Simulation summary

In3GaTe2SeS (space group Cm), +6.75% shear strain between [001] and [010]
functional: PET-OMAD-S+D3(BJ) (machine-learned potential)
lowest zone-center optical phonon frequency (negative if imaginary): 29.55 cm^-1